Calculated properties

compound	space group	functional	result
MoTaS2Te2	#156	rVV10	conventional cell volume (Z = 1) 138.7 Å³; volume per atom 23.11 Å³
Ga2AlB2P5	Cm	MACE-MPA-0 (machine-learned potential)	conventional cell volume (20 atoms) 335.0 Å³
Ni3Si5As	#156	GGA-PBEsol	conventional cell volume (Z = 1) 123.1 Å³; volume per atom 13.68 Å³
LiBaCO3F	#188	HSE06+D3	conventional cell volume (Z = 2) 177.9 Å³; volume per atom 12.71 Å³
indium bismuthide (InBi)	#129	SevenNet-l3i5 (machine-learned potential)	conventional cell volume 125.6 Å³; number of atoms in the cell 4; volume per atom 31.41 Å³
KYSSe	R3m	HISS	conventional cell volume (hexagonal axes) 327.8 Å³; number of atoms in the cell 12
delta′-niobium nitride	#194	GGA-PBE	conventional cell volume (4 atoms) 42.92 Å³
CdHf	#129	r²SCAN	conventional cell volume (4 atoms) 85.16 Å³
Zn3CuS4	#121	r²SCAN	conventional cell volume 303.7 Å³; number of atoms in the cell 16; volume per atom 18.98 Å³
KInW2O8	P-3m1	GGA-PBEsol	conventional cell volume 214.9 Å³; number of atoms in the cell 12
SrCaGa2	Cmcm	r²SCAN	conventional cell volume 464.3 Å³; number of formula units Z 4
Cu4Ag	#87	AM05	conventional cell volume (10 atoms) 124.4 Å³; volume per atom 12.44 Å³